Calculated properties

- 3R-CuScO$_{2}$: DFT (r2SCAN) Fröhlich polaron coupling constant α$_{e}$ of conduction-band electrons 1.31, large electron polaron binding energy 90.2 meV, phonon-renormalised electron mass (Fröhlich polaron) 0.952 m_0, Fröhlich polaron coupling constant α$_{h}$ of valence-band holes 2.23, large-polaron binding energy E$_{p}$ (holes) 155.0 meV, mean LO-phonon energy E$_{LO}$ 67 meV
- cubic double perovskite Ba$_{2}$ZnWO$_{6}$: r2SCAN+U Fröhlich polaron coupling constant α$_{e}$ of conduction-band electrons 3.66, large electron polaron binding energy 247.2 meV, phonon-renormalised electron mass (Fröhlich polaron) 3.923 m_0, ε$_{∞}$ (polaron model input) 4.52, static dielectric constant used in the polaron calculation 31.9, mean LO-phonon energy E$_{LO}$ 64 meV